At the r2SCAN level, Ag2ScAsSe4 (Imma) shows a formation energy of -0.66 eV/atom.

According to rev-vdW-DF2, As4O2SeS3 (Cm) has a formation energy of -0.50 eV/atom.

According to LAK, YPtPdIn (F-43m) (remark: doubtful: it includes the strain energy of another functional's geometry) has a formation energy of -0.92 eV/atom.

At the revTPSS level, PbGe3Te4 (Pm) (remark: doubtful: it includes the strain energy of another functional's geometry) shows a formation energy of -0.15 eV/atom.

According to r2SCAN, Pr3Os2O10 (C2/m) has a formation energy of -2.46 eV/atom.

According to r2SCAN, PtAuF6 (C2/c) has a formation energy of -1.24 eV/atom.

According to r2SCAN, BaZnAm2S5 (I4/mcm) has a formation energy of -1.85 eV/atom.

According to r2SCAN, Hf5Ge3N (P63/mcm) has a formation energy of -1.06 eV/atom.

According to r2SCAN, Mg3Rh2CuIn3 (P-62m) has a formation energy of -0.31 eV/atom.

At the r2SCAN level, AgCu3I4 (R3m) shows a formation energy of -0.21 eV/atom.

At the r2SCAN level, K2NaLiO2 (Ibam) shows a formation energy of -1.39 eV/atom.

According to r2SCAN, SrCeV2O8 (I-4m2) has a formation energy of -3.07 eV/atom.

According to r2SCAN+U, In2V2O7 (Pnma) has a formation energy of -2.18 eV/atom.

According to r2SCAN+rVV10, a random alloy of ZrTe0.75Se2.25 (P21/m) has a formation energy of -1.12 eV/atom.

At the optB86b-vdW level, zirconium(IV) chloride (ZrCl4) (P2/c) shows a formation energy of -2.02 eV/atom. In experiments on it, the formation enthalpy is -980.5 kJ/mol (single crystal, 298 K).

According to HSE06, CdAlNO (Pmc21) has a formation energy of -1.36 eV/atom.